Calculated properties

At the HSE06 hybrid DFT level, W$_2$In$_2$O$_7$ in C2/c shows a unit cell volume of 678.0 Å³, a number of formula units Z of 4 and a volume per atom of 15.41 Å³.
According to optPBE-vdW, FeAl6Ge2 in P-62m has a unit cell volume (Z = 1) of 147.7 Å³.